Calculated properties

PBEsol+DMFT predicts that Co7Pd [P-6m2] has a Sommerfeld coefficient γ of 151.04 mJ/(mol K²).
PBEsol+DMFT gives L12 TiPt3 [Pm-3m] (+2% uniaxial strain along [111]) a Sommerfeld coefficient γ of 3.172 mJ/(mol K²).
PBEsol+DMFT predicts that ZrTi4Co(110) surface [P4/mmm] (4.2 Å film) has a Sommerfeld coefficient γ of 29.646 mJ/(mol K²).
PBEsol+DMFT predicts that Nb6AlSnC2 [Fm-3m] has a Sommerfeld coefficient γ of 47.03 mJ/(mol K²).
PBEsol+DMFT gives CoNiAgIr [Pmm2] (-1% uniaxial strain along [010]) a Sommerfeld coefficient γ of 59.36 mJ/(mol K²).
PBEsol+DMFT gives VZr3Se5Te3 [P3m1] (on the lattice of VPt3Se5Te3) a Sommerfeld coefficient γ of 74.41 mJ/(mol K²).
PBEsol+DMFT gives NbAgCo3Ni [R3m] (+1.5% biaxial strain in the (0001) plane, other dimensions held) a Sommerfeld coefficient γ of 46.410 mJ/(mol K²).
PBEsol+DMFT predicts that CoCu2Al3 [P3m1] has a Sommerfeld coefficient γ of 10.440 mJ/(mol K²).
PBEsol+DMFT gives Ni2C [P63/mmc] a Sommerfeld coefficient γ of 1.986 mJ/(mol K²).
PBEsol+DMFT predicts that Ni5SnAs2 [Immm] has a Sommerfeld coefficient γ of 16.504 mJ/(mol K²).
PBEsol+DMFT predicts that TaRuGe [P-6m2] has a Sommerfeld coefficient γ of 3.537 mJ/(mol K²).
PBEsol+DMFT gives Ti3Al [Pm-3n] a Sommerfeld coefficient γ of 16.824 mJ/(mol K²).
PBEsol+DMFT predicts that NbVCrCo [I4/mmm] has a Sommerfeld coefficient γ of 15.972 mJ/(mol K²).
PBEsol+DMFT gives PdNiSn [P4/nmm] a Sommerfeld coefficient γ of 2.091 mJ/(mol K²).
PBEsol+DMFT predicts that ZrCo2P2 [P-3m1] (+2% uniaxial strain along [11-20]) has a Sommerfeld coefficient γ of 14.475 mJ/(mol K²).
PBEsol+DMFT predicts that Co5Ag3 [Pmm2] has a Sommerfeld coefficient γ of 242.16 mJ/(mol K²).
PBEsol+DMFT predicts that ZrTiMn2Co2Ga2 [P-4m2] (1 + 1 superlattice) has a Sommerfeld coefficient γ of 115.68 mJ/(mol K²).
PBEsol+DMFT gives AlFeNi2C [P4/mmm] a Sommerfeld coefficient γ of 13.090 mJ/(mol K²).
PBEsol+DMFT gives WMo2O6(100) surface [P42/mnm] (9.8 Å film) a Sommerfeld coefficient γ of 10.944 mJ/(mol K²).
PBEsol+DMFT predicts that Ba2CoAuN [P4/mmm] (-0.5% biaxial strain in the (001) plane) has a Sommerfeld coefficient γ of 27.315 mJ/(mol K²).
PBEsol+DMFT predicts that RhIn2(101) surface [I4/mcm] (6.4 Å film) has a Sommerfeld coefficient γ of 6.249 mJ/(mol K²).
PBEsol+DMFT gives Mn5B2 [C2/c] (+3% uniaxial strain along [010]) a Sommerfeld coefficient γ of 37.611 mJ/(mol K²).
PBEsol+DMFT predicts that Nb2VSnSe8 [P3m1] has a Sommerfeld coefficient γ of 32.18 mJ/(mol K²).
PBEsol+DMFT gives the (100) surface of LaNiGe3 [I4mm] (8.7 Å film) a Sommerfeld coefficient γ of 3.580 mJ/(mol K²).
PBEsol+DMFT gives Ca2CoNi3 [C2/m] a Sommerfeld coefficient γ of 22.194 mJ/(mol K²).
PBEsol+DMFT predicts that Pt2PdSi [Fmmm] has a Sommerfeld coefficient γ of 1.748 mJ/(mol K²).
PBEsol+DMFT predicts that Hf2TiSi2 [P4/mbm] has a Sommerfeld coefficient γ of 10.965 mJ/(mol K²).
PBEsol+DMFT gives Ni3AuSn2 [P6/mmm] a Sommerfeld coefficient γ of 10.770 mJ/(mol K²).
PBEsol+DMFT predicts that C10H12Br2CuN4O2 [P-1] (at 1 GPa) has a Sommerfeld coefficient γ of 18.60 mJ/(mol K²).
PBEsol+DMFT predicts that NiS2 [P63mc] (-1.2% uniaxial strain along [11-20]) has a Sommerfeld coefficient γ of 2.787 mJ/(mol K²).
PBEsol+DMFT predicts that NiCu3In2 [P-3m1] (+2.4% biaxial strain in the (10-10) plane) has a Sommerfeld coefficient γ of 4.818 mJ/(mol K²).
PBEsol+DMFT gives Co3NiSi4 [R3] a Sommerfeld coefficient γ of 9.112 mJ/(mol K²).